Computed values

We ran r²SCAN+U shifted to the HSE06 gap on FeNi2Na2O6 (space group C2/m) and found that its refractive index at 589 nm (at 11° from c) is 2.05, its refractive index at 589 nm (at 32° from a) is 2.55 and its refractive index at 589 nm (along b) is 2.89.
We ran r²SCAN+rVV10 shifted to the HSE06 gap on ThSe2 (space group Pnma) and found that its refractive index at 589 nm (along a) is 3.47, its refractive index at 589 nm (along b) is 3.55 and its refractive index at 589 nm (along c) is 3.49.
When CeRbS2 (space group R-3m) is calculated with r²SCAN+rVV10 shifted to the HSE06 gap, the refractive index at 589 nm (across c) is 2.10 and the refractive index at 589 nm (along c) is 1.98.
When V3SBr7 (space group Cm) is calculated with r²SCAN+U+rVV10 shifted to the HSE06 gap, the refractive index at 589 nm (at 38° from c) is 2.27, the refractive index at 589 nm (at 38° from a) is 2.58 and the refractive index at 589 nm (along b) is 2.84.
We ran r²SCAN+rVV10 shifted to the HSE06 gap on Pu2CsBr6 (space group C2/m) and found that its refractive index at 589 nm (along b) is 1.72, its refractive index at 589 nm (at 25° from a) is 1.86 and its refractive index at 589 nm (at 26° from c) is 1.92.
When CoCrSi (space group Pnma) is calculated with r²SCAN shifted to the HSE06 gap, the refractive index at 589 nm (along a) is 4.53, the refractive index at 589 nm (along b) is 5.76 and the refractive index at 589 nm (along c) is 5.29.
We ran r²SCAN+rVV10 shifted to the HSE06 gap on GaSI (space group Pca21) and found that its refractive index at 589 nm (along a) is 2.23, its refractive index at 589 nm (along b) is 2.45 and its refractive index at 589 nm (along c) is 2.29.
When C9H10AgClN6O4 (space group P-1) is calculated with r²SCAN+rVV10 shifted to the HSE06 gap, the refractive index at 589 nm (at 31° from c) is 1.58, the refractive index at 589 nm (at 22° from b) is 1.74 and the refractive index at 589 nm (at 46° from a) is 1.85.
We ran r²SCAN+U shifted to the HSE06 gap on NiAc2PbO6 (space group C2/m) and found that its refractive index at 589 nm (at 38° from a) is 2.27, its refractive index at 589 nm (at 38° from b) is 2.28 and its refractive index at 589 nm (at 19° from c) is 2.32.
When ZnTl2Br8 (space group C2/m) is calculated with r²SCAN+rVV10 shifted to the HSE06 gap, the refractive index at 589 nm (along b) is 2.14, the refractive index at 589 nm (at 32° from a) is 2.31 and the refractive index at 589 nm (at 32° from c) is 2.35.
When C9H9NO5S (space group P-1) is calculated with r²SCAN+rVV10 shifted to the HSE06 gap, the refractive index at 589 nm (at 28° from a) is 1.56, the refractive index at 589 nm (at 32° from c) is 1.94 and the refractive index at 589 nm (at 41° from b) is 2.10.
When NbBa3F10 (space group Cmcm) is calculated with r²SCAN shifted to the HSE06 gap, the refractive index at 589 nm (along a) is 1.59, the refractive index at 589 nm (along b) is 1.58 and the refractive index at 589 nm (along c) is 1.59.
We ran r²SCAN shifted to the HSE06 gap on NaTmC2O6 (space group C2/c) and found that its refractive index at 589 nm (at 36° from a) is 1.53, its refractive index at 589 nm (at 52° from c) is 1.68 and its refractive index at 589 nm (along b) is 1.72.
We ran r²SCAN shifted to the HSE06 gap on V2Zn3TeO10 (space group P21/c) and found that its refractive index at 589 nm (along c) is 1.99, its refractive index at 589 nm (along b) is 2.12 and its refractive index at 589 nm (perpendicular to the bc plane) is 2.13.
We ran r²SCAN shifted to the HSE06 gap on CoLiSe2 (space group P-3m1) and found that its refractive index at 589 nm (across c) is 4.99 and its refractive index at 589 nm (along c) is 3.35.
We ran r²SCAN+rVV10 shifted to the HSE06 gap on YLa2Rb3Se6 (space group C2/m) and found that its refractive index at 589 nm (perpendicular to the ab plane) is 2.27, its refractive index at 589 nm (along b) is 2.42 and its refractive index at 589 nm (along a) is 2.42.